First-principles data

Q: What does PET-OMAD-S (machine-learned potential) give for rock-salt CdTe [Fm-3m, #225]?
A: The conventional cell volume (Z = 4) is 215.3 Å³.